Calculated properties

formula & space group & lab value & theory & result \\
\hline
AsTe & Fm$\bar{3}$m, cubic & - & PBEsol with spin–orbit coupling & electron phonon coupling lambda 0.92; three lowest branches share of lambda 46 %; superconducting temperature 6.7 K; superconducting temperature anisotropic 6.8 K; superconducting temperature by McMillan's formula 6.7 K; superconducting temperature by Allen and Dynes formula 7.0 K \\
Rh2Ga9 & Pc & superconducting temperature 1.95 K (Rh2Ga9 type) & PBEsol & electron phonon coupling lambda 0.53; three lowest branches share of lambda 17 %; superconducting temperature 1.0 K; superconducting temperature anisotropic 1.1 K; superconducting temperature by McMillan's formula 1.2 K; superconducting temperature by Allen and Dynes formula 1.3 K \\
BaCuIn$_{2}$Sn & I4mm, tetragonal & - & r2SCAN & electron phonon coupling lambda 0.39; three lowest branches share of lambda 31 %; superconducting temperature 0.15 K; superconducting temperature anisotropic 0.16 K; superconducting temperature by McMillan's formula 0.18 K; superconducting temperature by Allen and Dynes formula 0.18 K \\
ZrGeSb & P4/nmm & - & PBEsol with spin–orbit coupling & electron phonon coupling lambda 0.31; three lowest branches share of lambda 22 %; superconducting temperature 0.00 K; superconducting temperature anisotropic 0.00 K; Sommerfeld coefficient with phonon enhancement 3.1 mJ/(K² mol of formula units); states of both spins at Fermi level 0.34 per eV per atom \\
GeSi$_{7}$Ti$_{4}$ & I2$_{1}$2$_{1}$2$_{1}$, orthorhombic & - & r2SCAN & electron phonon coupling lambda 0.30; three lowest branches share of lambda 7 %; superconducting temperature 0.00 K; superconducting temperature anisotropic 0.00 K; Sommerfeld coefficient with phonon enhancement 14 mJ/(K² mol of formula units); states of both spins at Fermi level 0.37 per eV per atom \\
Cu$_{4}$Ge$_{2}$Sc$_{3}$Si$_{2}$ & Immm, orthorhombic & - & r2SCAN & electron phonon coupling lambda 0.13; three lowest branches share of lambda 15 %; superconducting temperature 0.00 K; superconducting temperature anisotropic 0.00 K; Sommerfeld coefficient with phonon enhancement 4.9 mJ/(K² mol of formula units); states of both spins at Fermi level 0.17 per eV per atom \\
FeGe$_{3}$Mn$_{2}$ & Cmmm, orthorhombic & - & PBEsol & electron phonon coupling lambda (carriers by spin, minority) 0.30; transport electron phonon coupling (carriers by spin, minority) 0.31 \\
Nb$_{3}$TiV$_{8}$ & P3m1, trigonal & - & r2SCAN & electron phonon coupling lambda 0.66; three lowest branches share of lambda 21 %; superconducting temperature 4.4 K; superconducting temperature anisotropic 4.3 K; superconducting temperature by McMillan's formula 4.9 K; superconducting temperature by Allen and Dynes formula 5.0 K \\
Au$_{2}$Nb$_{3}$ & I4/mmm, tetragonal & - & PBEsol with spin–orbit coupling & electron phonon coupling lambda 0.48; three lowest branches share of lambda 27 %; superconducting temperature 0.87 K; superconducting temperature anisotropic 1.0 K; superconducting temperature by McMillan's formula 1.0 K; superconducting temperature by Allen and Dynes formula 1.0 K \\